Simulation summary

At the EAM (force field) level, Ni₃Au₂ (R3̄m) shows a unit cell volume (hexagonal axes, Z = 3) of 205.7 Å³.
At the DFT-HSE06 level, Ba4MgSb2Te2 (P-4m2) shows a unit cell volume of 362.9 Å³, a number of formula units Z of 1 and a volume per atom of 40.32 Å³.
According to DFT-r2SCAN, Zn₅Ga₇ (C2/m) has a unit cell volume (Z = 2) of 414.2 Å³.
According to DFT-PBEsol, LaRhIn₂ (Cmcm) has a unit cell volume (16 atoms) of 359.5 Å³.
At the r²SCAN+rVV10 level, C₁₅H₁₀F₆S₂ (P1̄) shows a unit cell volume (Z = 2) of 714.1 Å³.
At the DFT-PBE level, BaScGeSi (Amm2) shows a unit cell volume (Z = 2) of 217.1 Å³.
According to r²SCAN+rVV10, Tl₂SnTe₅ (I4/mcm) has a unit cell volume of 1068 Å³ and a number of atoms in the cell of 32.
At the DFT-PBEsol level, TaRu (P4/nmm) shows a unit cell volume of 62.78 Å³ and a number of atoms in the cell of 4.
According to DFT-PBE, ordered Na₀.₅K₀.₅Cl (R3̄m) has a unit cell volume (hexagonal axes) of 330.3 Å³ and a number of atoms in the cell of 12.
At the DFT-PBEsol level, In₂BAlSb₄ (P1) shows a unit cell volume of 229.3 Å³ and a number of formula units Z of 1.
At the SevenNet-l3i5 (machine-learned potential) level, Ta5WMo6 (Immm) shows a unit cell volume of 403.1 Å³ and a number of formula units Z of 2.
According to PW91, HgAlInSe4 (C2) has a unit cell volume of 405.5 Å³, a number of atoms in the cell of 14 and a volume per atom of 28.97 Å³.